Calculated properties

| formula | space group | system | functional | volume [Å³/atom] |
|---|---|---|---|---|
| LaSb1−xPx (x = 0.244) | Fm-3m, No. 225 | configurationally random alloy | r2SCAN+rVV10 | 33.0 |